Q: What does r2SCAN + SOC give for Ti₂CoNiPt₂Zn₂ in P-4m2?
A: The magnetic anisotropy constant K is -0.19 MJ/m³ and the magnetocrystalline anisotropy energy is -0.13 meV per magnetic atom.

Q: What does r2SCAN + SOC give for La₁₂Co₆Ge in Im-3?
A: The magnetic anisotropy constant K is 0.058 MJ/m³ and the magnetocrystalline anisotropy energy is 0.031 meV per magnetic atom.

Task: estimate the r2SCAN + SOC result for Rb₃KMn₂Cl₈ in P-3m1.
Answer: magnetic anisotropy constant K -0.060 MJ/m³ and magnetocrystalline anisotropy energy -0.084 meV per magnetic atom

Task: estimate the r2SCAN + SOC result for FeAuAl₂ in P4/mmm.
Answer: magnetic anisotropy constant K 0.68 MJ/m³ and magnetocrystalline anisotropy energy 0.24 meV per magnetic atom

Task: estimate the r2SCAN + SOC result for Hf₂Mn in Fd-3m.
Answer: magnetic anisotropy constant K -3.28 MJ/m³ and magnetocrystalline anisotropy energy -1.2 meV per magnetic atom

Q: What does r2SCAN + SOC give for K2GeVF6 in P-1?
A: The magnetic anisotropy constant K is 0.0007 MJ/m³ and the spin-only saturation magnetization μ₀M_s is 0.23 T.

Task: estimate the r2SCAN + SOC result for Y₃VCo₈ in R3m.
Answer: magnetic anisotropy constant K 1.02 MJ/m³, magnetocrystalline anisotropy energy 0.13 meV per magnetic atom, magnetic anisotropy field HK 4.4 T, dimensionless magnetic hardness (κ) 1.93, upper limit of the energy product 68 kJ/m³ and spin-only saturation magnetization μ₀M_s 0.59 T

Q: What does r2SCAN + SOC give for MnCuAu₂ in P4/mmm?
A: The magnetic anisotropy constant K is -5.10 MJ/m³, the magnetocrystalline anisotropy energy is -2.0 meV per magnetic atom and the spin-only saturation magnetization μ₀M_s is 0.81 T.

Q: What does r2SCAN + SOC give for FeCuAl₂ in P4/mmm?
A: The magnetic anisotropy constant K is 0.22 MJ/m³ and the magnetocrystalline anisotropy energy is 0.069 meV per magnetic atom.

Q: What does r2SCAN + SOC give for MnAuSe₂ in R-3m?
A: The magnetic anisotropy constant K is 1.96 MJ/m³ and the magnetocrystalline anisotropy energy is 1.1 meV per magnetic atom.

Task: estimate the r2SCAN + SOC result for TiNiRhPt in Pmmm.
Answer: magnetic anisotropy constant K 0.65 MJ/m³, magnetocrystalline anisotropy energy 0.22 meV per magnetic atom and spin-only saturation magnetization μ₀M_s 0.15 T

Task: estimate the r2SCAN + SOC result for Hf4FeCu in P4/mmm.
Answer: magnetic anisotropy constant K 2.30 MJ/m³ and magnetocrystalline anisotropy energy 1.6 meV per magnetic atom